First-principles data

crystal & space group & functional & result \\
\hline
Ti2VCN2 & P-3m1, #164 & GFN1-xTB (tight binding) & unit-cell volume (Z = 1) 52.90 Å³ \\
CoNi3Sn4 & P2/m, #10 & PBE & unit cell volume (8 atoms) 141.5 Å³ \\
InTiO & Pmmn & r2SCAN & cell volume V 103.2 Å³; number of atoms in the cell 6; volume per atom 17.20 Å³ \\
Ga2PBi & I-42d, #122 & PBEsol & conventional cell volume 401.1 Å³; number of atoms in the cell 16 \\
SrTc4As2 & Cmmm, #65 & r2SCAN & unit cell volume 254.9 Å³; number of atoms in the cell 14 \\
Ge3Si & P-4m2, #115 & PBEsol & unit cell volume 87.95 Å³; number of formula units Z 1 \\
BN & P-6m2 & rev-vdW-DF2 & volume of the conventional unit cell (Z = 1) 11.81 Å³ \\
Co2MoSi3 & R3m, #160 & MACE-MPA-0 (machine-learned potential) & unit-cell volume (hexagonal axes) 249.0 Å³; number of formula units Z 3 \\
NiCu8In5 & Amm2, #38 & r2SCAN & unit cell volume 418.2 Å³; number of atoms in the cell 28; volume per atom 14.93 Å³ \\
Ag4AuGa4 & I4/mmm, #139 & r2SCAN & unit cell volume 306.9 Å³; number of atoms in the cell 18; volume per atom 17.05 Å³ \\
AuCu2AsS4 & P-42m, #111 & PBEsol & cell volume 153.2 Å³; number of formula units Z 1 \\
NdPd2Sn2 & I4/mmm, #139 & PBEsol & volume of the conventional unit cell (10 atoms) 222.5 Å³; volume per atom 22.25 Å³ \\
Si3C2Ge & Imm2, #44 & PET-OMAD-S (machine-learned potential) & cell volume V (12 atoms) 156.8 Å³ \\
SrZn2As2 & P-3m1 & r2SCAN+rVV10 & unit cell volume (5 atoms) 110.2 Å³ \\
ZrHfO4 & P21/m, #11 & MACE-MPA-0 (machine-learned potential) & cell volume V 145.0 Å³; number of formula units Z 2; volume per atom 12.09 Å³ \\
Fe9Se8 & P4mm & r2SCAN & unit cell volume (17 atoms) 349.7 Å³ \\
Ti2VC3 & I4/mmm, #139 & PBEsol & cell volume (12 atoms) 113.9 Å³ \\
1T-HfTe2 & P-3m1 & r2SCAN+D3 & cell volume V (Z = 1) 92.58 Å³ \\
ilmenite-type silver metaantimonate & - & optB86b-vdW & cell volume V (hexagonal axes, Z = 6) 418.8 Å³ \\
Sb2SnTe5 & P1 & HSE06+D3 & unit cell volume 318.3 Å³; number of atoms in the cell 8; volume per atom 39.78 Å³ \\
YScS3 & Pnma & PBE & cell volume V (Z = 4) 428.0 Å³ \\
Ti2Ta3N6 & C2/m & r2SCAN & unit cell volume (Z = 2) 233.9 Å³; volume per atom 10.63 Å³ \\
Y2AgAuS4 & Pm, #6 & PBEsol & volume of the conventional unit cell 180.3 Å³; number of atoms in the cell 8 \\
Mn4Al11 & P-1 & r2SCAN & unit cell volume (15 atoms) 213.3 Å³ \\